Computed values

trigonal MgMnInTe3 [#156]
functional: r²SCAN+rVV10
unit cell volume: 397.4 Å³
number of formula units Z: 2

monoclinic GeCSi6 [#8]
functional: GFN1-xTB (tight binding)
unit cell volume (16 atoms): 307.7 Å³

orthorhombic Sr3Bi5 [#43]
functional: r²SCAN+rVV10
unit cell volume (64 atoms): 2274 Å³
volume per atom: 35.53 Å³

cubic Cs3Sb [Fm-3m]
functional: r2SCAN
unit cell volume: 783.7 Å³
number of atoms in the cell: 16

cubic Sr2HfGeO6 [#225]
functional: revPBE
unit cell volume: 515.7 Å³
number of atoms in the cell: 40

NiTa2Ge2 [C2/m]
functional: PBEsol
unit cell volume: 296.5 Å³
number of atoms in the cell: 20

Nb8In [I4/mmm]
functional: r²SCAN+rVV10
unit cell volume: 329.2 Å³
number of atoms in the cell: 18

rock-salt strontium oxide [#225]
functional: SCAN
unit cell volume: 137.3 Å³
number of atoms in the cell: 8

trigonal Au3Ag2Cu2In2 [#156]
functional: MACE-MPA-0 (machine-learned potential)
unit cell volume: 157.8 Å³
number of formula units Z: 1

orthorhombic SiI2Br [#62]
functional: r²SCAN+rVV10
unit cell volume: 1248 Å³
number of atoms in the cell: 32
volume per atom: 38.99 Å³

rhombohedral La2IrAg [#160]
functional: HSE06
unit cell volume (hexagonal axes, Z = 3): 354.8 Å³

triclinic (NO)(PF5)(PF6) [#1]
functional: r²SCAN+rVV10
unit cell volume (15 atoms): 191.7 Å³

2H-tungsten diselenide
functional: r²SCAN+D4
unit cell volume (6 atoms): 135.5 Å³

trigonal silver aluminum sulfide (AgAlS2) [#156]
functional: PET-OMAD-S (machine-learned potential)
unit cell volume: 71.52 Å³
number of formula units Z: 1

tetragonal GeBi2Te4 [#119]
functional: PET-MAD-S 1.6 (machine-learned potential)
unit cell volume (14 atoms): 471.7 Å³

BaSiO3 [P63/mmc]
functional: r2SCAN
unit cell volume (10 atoms): 129.0 Å³